PBEsol predicts that TaNb2Cr2Mo in Cmmm (+1.2% biaxial strain in the (010) plane) has a lowest optical phonon at the zone centre (negative if imaginary) of 62.06 cm⁻¹.

r2SCAN predicts that 2H-YCuO2 in P63/mmc (+3.6% shear strain between [11-20] and [1-100]) has a lowest optical phonon at the zone centre (negative if imaginary) of 38.25 cm⁻¹, a mean electronic relative permittivity of 4.641 and a long-wavelength refractive index (mean over directions) of 2.154.

r2SCAN+D3(BJ)-ATM predicts that Rb3KI4 in Cmmm (-1% biaxial strain in the (001) plane) has a lowest optical phonon at the zone centre (negative if imaginary) of 23.38 cm⁻¹, a mean electronic relative permittivity of 2.717 and a long-wavelength refractive index (mean over directions) of 1.648.

HSE12 predicts that BaCuGe3 in I4mm (on the lattice of BaAuGe3) has a lowest optical phonon at the zone centre (negative if imaginary) of 88.92 cm⁻¹.

PBEsol gives SnSi3Ge6 in Cm (+3.38% shear strain between [010] and [100]) a lowest optical phonon at the zone centre (negative if imaginary) of 62.10 cm⁻¹.

PBEsol gives P2O2Te in I4/mmm a lowest optical phonon at the zone centre (negative if imaginary) of -382.8 cm⁻¹.

HSE06 predicts that NaICl2 in R-3m has a lowest optical phonon at the zone centre (negative if imaginary) of -70.84 cm⁻¹.

PET-OMat-S (machine-learned potential) gives TaAgCo4 in F-43m (on the lattice of TaRhCo4) a lowest optical phonon at the zone centre (negative if imaginary) of 127.5 cm⁻¹.